TiPdCuZn (F-43m, no. 216) by DFT-r2SCAN → avg. Bader charge (Ti) 1.47 e, avg. Bader charge (Pd) -1.12 e, avg. Bader charge (Cu) -0.46 e, avg. Bader charge (Zn) 0.11 e